First-principles data

According to HSE06, Zr2Ag2In3Sn in Fmmm has a cell volume V of 666.2 Å³, a number of atoms in the cell of 32 and a volume per atom of 20.82 Å³.

At the r2SCAN+U+rVV10 level, V2O2IBr in Pmm2 shows a volume of the conventional unit cell of 116.0 Å³ and a number of formula units Z of 1.